First-principles data

| Compound | Space group | Theory | Result |
|---|---|---|---|
| Ca2CoMgRh | C2/c, #15 | GGA-PBEsol | cell volume (20 atoms) 411.3 Å³ |
| Au3InPd | P3m1, #156 | r²SCAN | cell volume 98.88 Å³; number of formula units Z 1 |
| Al2IrRh | P4/mmm, #123 | MACE-MPA-0 (machine-learned potential) | cell volume (4 atoms) 54.27 Å³ |
| AgNaO | I4/mmm, #139 | HSE | cell volume (Z = 8) 418.8 Å³ |
| Ni6S2Sb | I4mm, #107 | PET-OMat-S (machine-learned potential) | cell volume (18 atoms) 240.5 Å³; volume per atom 13.36 Å³ |
| Pd2Cu3Zn4In | R-3m | r²SCAN | cell volume (hexagonal axes, 30 atoms) 418.2 Å³ |
| As5MoTi2 | C2/m, #12 | r2SCAN+rVV10 | cell volume 564.5 Å³; number of atoms in the cell 32 |
| Au4InSn | Cmmm, #65 | GGA-PBEsol | cell volume 228.9 Å³; number of atoms in the cell 12 |
| F6HfInNa | P312, #149 | r²SCAN | cell volume 162.4 Å³; number of atoms in the cell 9; volume per atom 18.05 Å³ |
| Y3ScO6 | R-3 | r²SCAN | cell volume (hexagonal axes, 60 atoms) 846.0 Å³; volume per atom 14.10 Å³ |
| GeSSeZn | P-6m2, #187 | rev-vdW-DF2 | cell volume (Z = 2) 215.5 Å³ |
| KGaTe2 | I-42d | PET-OMat-S (machine-learned potential) | cell volume (16 atoms) 610.1 Å³ |
| CsIn2NaO2 | Cm, #8 | GGA-PBEsol | cell volume 292.1 Å³; number of formula units Z 2 |
| monoclinic Y2O3 | C2/m | MACE-MPA-0+D3(BJ) (machine-learned potential) | cell volume (Z = 6) 415.6 Å³ |
| F3MgNa | Cmcm, #63 | r²SCAN | cell volume (Z = 4) 218.0 Å³ |
| AuNNb3 | Cmcm, #63 | r²SCAN | cell volume (20 atoms) 306.4 Å³ |
| Cr2NaO8Th | I-4m2, #119 | r2SCAN+U | cell volume (24 atoms) 332.2 Å³; volume per atom 13.84 Å³ |
| B3CZr4 | P2/m, #10 | r2SCAN+SOC | cell volume (Z = 1) 114.4 Å³; volume per atom 14.30 Å³ |
| Ba2O6RuTa | P4/mmm, #123 | MACE-MPA-0 (machine-learned potential) | cell volume 140.2 Å³; number of atoms in the cell 10 |
| Mg2Pd3Sb | P-3m1, #164 | GGA-PBEsol | cell volume 196.4 Å³; number of formula units Z 2; volume per atom 16.36 Å³ |
| MnCo | Pmma | r²SCAN | cell volume 40.24 Å³; number of atoms in the cell 4 |
| NbO6Pb2Sc | Pmm2, #25 | SevenNet-l3i5 (machine-learned potential) | cell volume (10 atoms) 144.0 Å³ |
| Hg2CuTi-type CoGaTi2 | - | GGA-PBEsol | cell volume (Z = 4) 218.9 Å³ |
| Ir3O8Ru | R-3, #148 | GGA-PBEsol | cell volume (hexagonal axes, Z = 3) 342.5 Å³ |
| BaBi4CaMg4 | P2/m, #10 | PBE+D3 | cell volume 319.0 Å³; number of formula units Z 1 |
| Sn | P63/mmc, #194 | GGA-PBE | cell volume 297.3 Å³; number of atoms in the cell 8 |
| B2 MgLa | Pm-3m | PET-OMat-S (machine-learned potential) | cell volume (Z = 1) 62.53 Å³ |
| zinc-blende InP | F-43m | r²SCAN | cell volume (8 atoms) 205.7 Å³ |
| Pt3In | R-3m | r²SCAN | cell volume (hexagonal axes, 12 atoms) 194.1 Å³ |
| Na3Se4Ta | I-42m, #121 | GGA-PBEsol | cell volume 510.7 Å³; number of atoms in the cell 16 |
| As4Cs4HfLi2Mg | I-42m, #121 | optB86b-vdW | cell volume 710.4 Å³; number of formula units Z 2 |
| AsBrCd | P21/m, #11 | HSE06+D3(BJ) | cell volume (6 atoms) 167.5 Å³ |